| crystal | space group | theory | unit-cell volume (4 atoms) [Å³] | volume per atom [Å³] |
|---|---|---|---|---|
| ZnCuO₂ | P4/mmm | DFT (PBEsol) | 37.64 | 9.411 |